First-principles data

Q: What does r²SCAN give for HfH2Po (R3m)?
A: The energy separation ΔE to the next valence band is 0.59 eV.

Q: What does LDA give for a (0001) film of Rh (≈13 Å thick, Rh → Ni substitution at the outermost Rh sites)?
A: The work function is 4.93 eV.

Q: What does r²SCAN+U give for CuRh3O6 (Cmmm)?
A: The ρ × λ (worst axis) is 113 ×10⁻¹⁶ Ω m².

Task: estimate the r²SCAN result for monoclinic wolframite-type CuWO4 (P2/c) (at 600 K).
Answer: 100 × F_cubic/F_harmonic at classical thermal displacements 20, 4ph percentage of the scattering rate of heat-carrying modes 16 and coherences' conductivity κ_C as a percentage of total lattice thermal conductivity 14

Q: What does HSE06 give for the (130) surface of BaLa2Te4 (Cmcm) (ending in BaTe over 2 Te, from the bulk band edges)?
A: The surface electron affinity χ is 3.70 eV.

Q: What does r²SCAN+rVV10 give for yttrium zinc telluride (Y3ZnTe) (C2/m)?
A: The density of states at the Fermi energy is 0.54 per eV per atom.

Task: estimate the r²SCAN result for bismuth manganese platinum oxide (BiMnPtO5) (Pbam).
Answer: cell volume per atom 12.3 Å3/atom

Q: What does MACE-MPA-0 (machine-learned potential) give for barium strontium platinum arsenide (BaSrPt2As2) (P-3m1)?
A: The lowest optical-branch frequency at the BZ center (negative for an imaginary mode) is 49.23 cm⁻¹.